First-principles data

At the GW (G0W0@r²SCAN) level, LaMg3As3 (P6_3/mmc, No. 194) shows a calculated E_g^dir of 2.12 eV, a Z_VBM of 0.76, a renormalisation factor Z at the conduction-band minimum of 0.78, a calculated electronic band gap E_g with SOC included of 1.37 eV and a calculated SOC-corrected minimum direct gap of 2.09 eV.
According to r2SCAN meta-GGA, a substitutional Nb impurity at the Ta site (next to 12 Co, 1 Ta and 3 W) in Ta3WCo8 (P3m1, No. 156) (substitution level 1/9) has a lattice parameter a of 4.691 Å, a c-axis length of 7.669 Å, an average distance from the impurity site to the 16 nearest atoms of 2.781 Å and a volume change per atom of 0.054 %.